C13H11IN2O4S (P-1) by r2SCAN+rVV10 => nearest neighbours (H–N) 1.02 Å, nearest neighbours (C–H) 1.08 Å, nearest neighbours (O–N) 1.23 Å, nearest neighbours (C–C) 1.38 Å, nearest neighbours (O–S) 1.43 Å, nearest neighbours (C–I) 2.10 Å
beta-boron trioxide, Be replacing B by r2SCAN with HSE06 band edges => unpaired electrons (charge 0) 1, unpaired electrons (charge -1) 0.00
GaCoAu4 (Cmmm) by r2SCAN => density 15.66 g/cm³, mean distance to the nearest neighbour 2.695 Å, lattice constant a 4.046 Å, lattice constant b 11.43 Å, lattice constant c 4.203 Å, mean distance from the Co site to its 12 nearest neighbours 2.789 Å
Y4AsSb3 (Cmmm) by PBEsol => density of states within about 0.4 eV of the Fermi level 0.171 states/eV per atom, shear modulus (Hill average) 40.81 GPa, Young's modulus (Hill average) 102.4 GPa, Poisson's ratio (Hill average) 0.254, longitudinal speed of sound in a polycrystal 4.528 km/s, transverse speed of sound in a polycrystal 2.600 km/s
melt-quenched amorphous Ca70Ti20La10 by r2SCAN (remark: a learned potential made the glass; the alloy has partly unmixed; some cells are partly ordered; not converged) => thermopower at 300 K 3.0 μV/K
TaFeSi (Pnma) by r2SCAN => field gradient Vzz (Si) 0.47 ×10²¹ V/m², field gradient's asymmetry (Si) 0.84
FeRhPtCu (F-43m) by r2SCAN => permittivity at 633 nm (ε1) -3.2, permittivity at 633 nm (ε2) 36
In6Zn3Sr2 (P-62m) by r2SCAN => permittivity at 633 nm (ε1) -0.59, permittivity at 633 nm (ε2) 33